Calculated properties

According to r2SCAN+U, Pu(TeO3)2 (P21/c) has a magnetisation of 0.34 T.
According to r2SCAN+U, hexagonal SrFe12O19 (strontium iron oxide) (P6_3/mmc) has a magnetisation of 0.67 T. Experiment gives it a saturation magnetisation of 0.48 T (298 K).
At the DFT (r2SCAN) level, tetragonal intermetallic MnPt6Zn (P4/mmm) shows a magnetisation of 0.43 T and a spin polarisation at Fermi level of 13 %.
According to DFT (r2SCAN), Ce4TiO4S4 (C2/m) has a magnetisation of 0.18 T and a spin polarisation at Fermi level of 100 %.
At the DFT (r2SCAN) level, tetragonal CrHfN2 (chromium hafnium nitride) (I4_1/amd) shows a magnetisation of 0.79 T and a spin polarisation at Fermi level of 21 %.
According to DFT (r2SCAN), cubic intermetallic TaFe4Ni (F-43m) has a magnetisation of 1.40 T and a spin polarisation at Fermi level of 0.0 %.
At the DFT (r2SCAN) level, tetragonal intermetallic TaMnNi2 (P4/mmm) shows a magnetisation of 0.44 T and a spin polarisation at Fermi level of -91 %.
According to r2SCAN+U, triclinic MnZrV2O6 (manganese zirconium vanadium oxide) (P1) has a magnetisation of 0.11 T.
According to r2SCAN+U, monoclinic La2FeCrO6 (lanthanum iron chromium oxide) (P2_1/c) has a magnetisation of 0.19 T.
At the r2SCAN+U level, triclinic TlPu3O9 (thallium plutonium oxide) (P-1) shows a magnetisation of 0.37 T.
At the DFT (r2SCAN) level, orthorhombic intermetallic V2Co3Al (Cmmm) shows a magnetisation of 0.66 T and a spin polarisation at Fermi level of 97 %.
According to r2SCAN+U, triclinic Fe5O24P6Te (P1) has a magnetisation of 0.10 T.
At the r2SCAN+rVV10 level, monoclinic CrLiP2Se6 (C2) shows a magnetisation of 0.15 T.
According to DFT (r2SCAN), tetragonal Ba5Ga2As (barium gallium arsenide) (I4/mcm) has a magnetisation of 0.086 T and a spin polarisation at Fermi level of 17 %.
According to DFT (r2SCAN), Sr4BiO7 (P21) has a magnetisation of 0.060 T.
According to r2SCAN+rVV10, monoclinic C6H8FeN8O2S2 (C2/c) has a magnetisation of 0.16 T.
According to DFT (r2SCAN), tetragonal intermetallic VIrPt2 (P4/mmm) has a magnetisation of 0.19 T and a spin polarisation at Fermi level of 41 %.
According to r2SCAN+rVV10, orthorhombic RbZnPuSe3 (rubidium zinc plutonium selenide) (Cmcm) has a magnetisation of 0.33 T.
According to DFT (r2SCAN), Na3PuV2Se6 (C2/m) has a magnetisation of 0.39 T.
At the DFT (r2SCAN) level, tetragonal intermetallic TaNbFe (I4mm) shows a magnetisation of 0.20 T and a spin polarisation at Fermi level of 3 %.
According to r2SCAN+rVV10, rhombohedral AuNb4Te8 (gold niobium telluride) (R-3m) has a magnetisation of 0.037 T and a spin polarisation at Fermi level of -2 %.
At the r2SCAN+U+rVV10 level, monoclinic Br3Cl3MoRb (Cm) shows a magnetisation of 0.046 T.
At the r2SCAN+U+rVV10 level, monoclinic CoBr2·4H2O (P2_1/c) shows a magnetisation of 0.21 T.
At the r2SCAN+U level, KBaMoF6 (P-31c) shows a magnetisation of 0.22 T.
At the DFT (r2SCAN) level, monoclinic Na3Np2VSe6 (sodium neptunium vanadium selenide) (C2/m) shows a magnetisation of 0.39 T and a spin polarisation at Fermi level of 100 %.
At the r2SCAN+U level, triclinic NaPuF5 (sodium plutonium fluoride) (P-1) shows a magnetisation of 0.48 T.
At the r2SCAN+rVV10 level, La6PtSb2 (P-62m) shows a magnetisation of 0.037 T and a spin polarisation at Fermi level of -18 %.
At the DFT (r2SCAN) level, LaFe9Si4 (I4/mcm) shows a magnetisation of 1.33 T and a spin polarisation at Fermi level of -5 %.
At the r2SCAN+U level, monoclinic Rb2V3F8 (rubidium vanadium fluoride) (C2/m) shows a magnetisation of 0.16 T.
At the r2SCAN+rVV10 level, monoclinic C13H11CuNO4 (Cc) shows a magnetisation of 0.042 T.
According to DFT (r2SCAN), hexagonal Ti2Fe3Si (titanium iron silicide) (P6_3/mmc) has a magnetisation of 0.61 T and a spin polarisation at Fermi level of 34 %.
At the DFT (r2SCAN) level, orthorhombic intermetallic Ni2Ir (Immm) shows a magnetisation of 0.79 T and a spin polarisation at Fermi level of -24 %.